DFT results

Q: What does r²SCAN give for Ca2Pt2P (space group C2/c)?
A: The single-crystal elastic constant C46 is 9.3 GPa.

Task: estimate the r²SCAN+rVV10 result for Cs$_3$PSe$_7$Sn (space group No. 2).
Answer: single-crystal elastic constant C44 12.2 GPa, single-crystal elastic constant C55 6.7 GPa, single-crystal elastic constant C66 5.4 GPa, single-crystal elastic constant C14 -0.8 GPa, single-crystal elastic constant C15 -0.4 GPa and single-crystal elastic constant C16 0.9 GPa

Q: What does r²SCAN give for GeRu$_2$V (space group No. 225)?
A: The single-crystal elastic constant C11 is 424 GPa, the single-crystal elastic constant C12 is 176 GPa and the single-crystal elastic constant C44 is 117 GPa.

Q: What does r²SCAN give for Ga$_4$MgSc (space group No. 71)?
A: The single-crystal elastic constant C11 is 139 GPa, the single-crystal elastic constant C12 is 38.4 GPa, the single-crystal elastic constant C13 is 60.6 GPa, the single-crystal elastic constant C22 is 107 GPa, the single-crystal elastic constant C23 is 43.4 GPa and the single-crystal elastic constant C33 is 145 GPa.

Q: What does r²SCAN give for TmRuB2 (space group Pnma)?
A: The single-crystal elastic constant C44 is 143 GPa, the single-crystal elastic constant C55 is 136 GPa and the single-crystal elastic constant C66 is 97.5 GPa.

Q: What does r²SCAN give for AgIn$_8$ (space group No. 139)?
A: The single-crystal elastic constant C11 is 52.7 GPa, the single-crystal elastic constant C12 is 43.4 GPa, the single-crystal elastic constant C13 is 39.1 GPa, the single-crystal elastic constant C33 is 61.1 GPa, the single-crystal elastic constant C44 is 4.5 GPa and the single-crystal elastic constant C66 is 5.9 GPa.

Q: What does r²SCAN+U give for Mg14NiMnO16 (space group Pmmm)?
A: The single-crystal elastic constant C11 is 309 GPa, the single-crystal elastic constant C12 is 98.3 GPa, the single-crystal elastic constant C13 is 99.7 GPa, the single-crystal elastic constant C22 is 309 GPa, the single-crystal elastic constant C23 is 98.6 GPa and the single-crystal elastic constant C33 is 308 GPa.

Task: estimate the r²SCAN result for AlAuCu$_2$ (space group No. 139).
Answer: single-crystal elastic constant C11 178 GPa, single-crystal elastic constant C12 165 GPa, single-crystal elastic constant C13 123 GPa, single-crystal elastic constant C33 202 GPa, single-crystal elastic constant C44 70.8 GPa and single-crystal elastic constant C66 94.8 GPa